With r²SCAN, we obtain for Li2PuMo2O10 (space group P-1) a volume of 15 Å³/atom.
With r²SCAN, we obtain for Ti3Sn2O10 (space group Cmm2) a mean Bader basin volume (Ti) of 6.9 Å³, a mean Bader basin volume (Sn) of 9.7 Å³ and a mean Bader basin volume (O) of 12.6 Å³.
Calculations on C incorporated on the O sublattice (C_O) in O₁₂Sc₆W (space group R3̄) (on the 18f position with (x, y, z) = (0.02, 0.18, 0.88)) with r2SCAN with HSE06 band edges (remark: further charges may be stable) yield a zero phonon line (hole capture at charge 0) of 2.46 eV, a relaxation energy (hole capture at charge 0) of 1.00 eV, a mean phonon energy (hole capture at charge 0) of 85 meV, a lower bound on the Huang Rhys factor (hole capture at charge 0) of 11.8 and an emission peak if radiative (hole capture at charge 0) of 1.46 eV.
Calculations on a S-on-In antisite defect (S_In) in In₂SSe₂ (space group I4₁md) (in the growth environment that most promotes this defect) with r2SCAN+rVV10 with HSE06 band edges (remark: From another starting structure this defect rearranged the whole cell, so a lower form exists, its energies are upper limits, and its levels may be wrong) yield a formation energy with Fermi level at valence band top (charge +3) of 1.45 eV, a formation energy with Fermi level at valence band top (charge +2) of 1.38 eV, a formation energy with Fermi level at valence band top (charge +1) of 1.26 eV, a formation energy with Fermi level at valence band top (charge 0) of 1.80 eV and a formation energy with Fermi level at valence band top (charge -1) of 2.79 eV.